Computed values

Compound; Symmetry; Method; ΔHf [eV/atom]
SrZrSi; P4/nmm; r²SCAN; -0.46
orthorhombic O7 Os1 Sb2; #62; r2SCAN+rVV10; -1.37